Cs(OF$_2$)(PF$_6$) (P$\bar{1}$, no. 2) was studied in r2SCAN+rVV10, where its volume equals 14.9 Å^3/atom.

Zr$_3$Ti$_2$Mn$_3$ (P6$_3$/mcm, no. 193) was studied in r2SCAN, where its volume equals 18.5 Å^3/atom.

AlB$_2$N$_3$ (P6$_3$mc, no. 186) (at a pressure of 4 GPa) was studied in LDA, where its volume equals 7.1 Å^3/atom.

Ag2CuAuF6 (P-1) was studied in r2SCAN, where its volume equals 13.6 Å^3/atom.